C12H12Cl2CuN4O10 (space group No. 2) by r2SCAN+rVV10 → μ0M 0.028 T
Cl3 Eu1 Tl1 (space group No. 63) by r2SCAN+rVV10 → μ0M 0.55 T
KPu(PO4)2 (space group C2/m) by r2SCAN → μ0M 0.18 T
Cs2 La2 Pa1 Se6 (space group No. 12) by r2SCAN+rVV10 → μ0M 0.028 T
O8 Pa1 Pu1 V2 (space group No. 1) by r2SCAN → μ0M 0.58 T, spin polarization at EF 100 %
Co9 La2 Y1 (space group No. 166) by r2SCAN → μ0M 0.75 T, spin polarization at EF -51 %
Ge2 Mn1 Sc1 (space group No. 71) by r2SCAN → μ0M 0.55 T, spin polarization at EF -4 %
Ce2 Pd9 Sb3 (space group No. 63) by r2SCAN → μ0M 0.00 T, spin polarization at EF 0.0 %
Sc2Ni15Ir2 (space group R-3m) by r2SCAN → μ0M 0.48 T, spin polarization at EF -58 %
Ni3 Rh3 V2 (space group No. 47) by r2SCAN → μ0M 0.066 T, spin polarization at EF -77 %
Co8 Ga1 (space group No. 139) by r2SCAN → μ0M 1.63 T, spin polarization at EF -52 %
As4 Co3 La2 Mn1 (space group No. 115) by r2SCAN → μ0M 0.12 T, spin polarization at EF -5 %
Sc5CuAl4 (space group P4/mmm) by r2SCAN → μ0M 0.001 T, spin polarization at EF 12 %
Bi1 Mn1 O8 Pa2 (space group No. 82) by r2SCAN → μ0M 0.29 T
In1 Ni6 Sc12 (space group No. 204) by r2SCAN → μ0M 0.071 T, spin polarization at EF -21 %
Br8 Ca1 Na2 Pu1 (space group No. 10) by r2SCAN+rVV10 → μ0M 0.12 T
Mn1 Mo1 Pt6 (space group No. 123) by r2SCAN → μ0M 0.55 T, spin polarization at EF 24 %
Co5 Rh1 (space group No. 38) by r2SCAN → μ0M 1.70 T, spin polarization at EF -63 %
B2 C4 Mn23 (space group No. 44) by r2SCAN → μ0M 0.017 T, spin polarization at EF 1 %
Al1 Ga1 Y2 (space group No. 11) by r2SCAN → μ0M 0.063 T, spin polarization at EF 37 %
K4 Pu3 S8 Sb1 (space group No. 166) by r2SCAN+rVV10 → μ0M 0.41 T
Ni2 Pd4 Zn1 (space group No. 12) by r2SCAN → μ0M 0.28 T, spin polarization at EF -69 %
CsNiSbCl6 (space group P312) by r2SCAN+U+rVV10 → μ0M 0.080 T
uranium oxide telluride (space group No. 129) by r2SCAN → μ0M 0.38 T, spin polarization at EF 65 %
Au1 Ca3 Sb2 (space group No. 62) by r2SCAN+rVV10 → μ0M 0.061 T, spin polarization at EF 12 %
dirubidium uranium hexachloride (space group No. 12) by r2SCAN+U → μ0M 0.079 T
K2 Np1 S4 Y1 (space group No. 10) by r2SCAN+rVV10 → μ0M 0.22 T
B2 Ge1 Mn5 (space group No. 140) by r2SCAN → μ0M 1.44 T, spin polarization at EF 25 %
PaTeI2 (space group Cm) by r2SCAN+rVV10 → μ0M 0.075 T
Ba2CuMn2F14 (space group C2/c) by r2SCAN+U → μ0M 0.22 T
Ag2 Cu1 F6 Sr1 (space group No. 14) by r2SCAN+U → μ0M 0.079 T
Fe1 Hf2 Ir1 (space group No. 123) by r2SCAN → μ0M 0.17 T, spin polarization at EF 60 %